Computed values

formula; symmetry; system; functional; remark; result
hexagonal NdO₃H₃; -; -; HSE; 4f levels left out; calculated band gap 5.41 eV
hexagonal BiZr₂P; P6₃/mmc; -; r²SCAN; -; "permittivity at 633 nm (ε1) 5.7; permittivity at 633 nm (ε2) 18"
Sc5Hf3; Pmm2; -; r²SCAN; -; net spin moment (with spin-orbit coupling) 0.28 μB per formula unit
monoclinic Al₇Ga₄La₃; C2/m; -; r²SCAN; -; "electrons per atom (filled shells, Ga 4p) 2.2; band centre from the Fermi level (filled shells, Ga 4p) -3.29 eV; electrons per atom (filled shells, Al 3p) 1.9; band centre from the Fermi level (filled shells, Al 3p) -3.55 eV"
rhombohedral CuGePS; R3m; -; r²SCAN; may be too low, without LO-TO splitting; highest phonon frequency 433 cm-1
hexagonal GaTe; P63/mmc; O on Te's site, in the growth that favours it most; r2SCAN+rVV10 with HSE06 band edges; -; formation energy with Fermi level in mid gap 1.41 eV
monoclinic Zr₂Hf₂C₃; C2/m; -; r²SCAN; -; "field gradient Vzz (Hf) -22.5 ×10²¹ V/m²; field gradient's asymmetry (Hf) 0.37; quadrupole coupling size (Hf) 1830 MHz; highest NQR line (Hf) 387 MHz; field gradient Vzz (Zr) 7.77 ×10²¹ V/m²; field gradient's asymmetry (Zr) 0.08"
L12 GaFe₃; -; Pd replacing Fe (Pd_Fe), 1 in 24; r²SCAN; doubtful: it includes the strain energy of another functional's geometry; substitution energy -0.04 eV